Calculated properties

Na1 O4 V2 (Pmc21) by r2SCAN+U -> energy of formation -2.44 eV/atom
In5Ga2AsSb6 (R3m) by r²SCAN -> lowest optical phonon at the zone centre (negative if imaginary) 22.05 cm⁻¹
Al1 B1 O4 Pb1 (Pnma), at T = 600 K by r²SCAN -> median free path (heat carriers) 17 nm, median speed (heat carriers) 2.2 km/s, median lifetime (heat carriers) 7.3 ps
Hf1 Ni2 O6 Sn1 (R3), at T = 300 K by r2SCAN+U -> lattice thermal conductivity 14 W/(m K), isotopically pure lattice thermal conductivity 14 W/(m K), lattice thermal conductivity in 100 nm grains 6.3 W/(m K), lattice thermal diffusivity 4.8 mm²/s, isochoric heat capacity 2.88 MJ/(m³ K), heat capacity weighted anharmonic linewidth percent of frequency 1.5
Ag1 Nb3 O8 (Ibam) by r²SCAN -> field gradient Vzz (Ag) 4.56 ×10²¹ V/m², field gradient's asymmetry (Ag) 0.59
C3 Fe1 O3 S1 (P-1) by r2SCAN+rVV10 -> electrons per atom (filled shells, Fe 3d) 6.9, band centre from the valence band top (filled shells, Fe 3d) -1.72 eV, electrons per atom (filled shells, C 2p) 2.2, band centre from the valence band top (filled shells, C 2p) -5.75 eV, electrons per atom (filled shells, O 2p) 4.4, band centre from the valence band top (filled shells, O 2p) -6.03 eV
N3 Tb1 W1 (P21/m) by HSE06 (remark: 4f levels left out) -> calculated least direct gap 2.83 eV, calculated band gap with spin-orbit coupling 2.75 eV, calculated least direct gap with spin-orbit coupling 2.81 eV
ZrSSe/WS2 vdW heterojunction by r2SCAN+rVV10 with HSE06 band edges (remark: this method failed a lab check: barrier for holes) -> hole barrier from the lower sheet into the upper 0.442 eV
MnNi2Cu (I-4m2) by r2SCAN+SOC -> spin magnetisation 0.07 T
Mn1 Pd2 Zn1 (I4/mmm) by r²SCAN -> net moment 0.00 μB/atom
CrRh4 (I4/m), -1% uniaxial strain along [100] by SevenNet-0 (machine-learned potential) (remark: without LO-TO splitting) -> top optical phonon 204 cm-1
Ag3 Ca2 Zn1 (Fmmm) by r²SCAN -> width of hyperbolic range 0.00 eV, mean interband ε2 from 800 to 2500 nm 17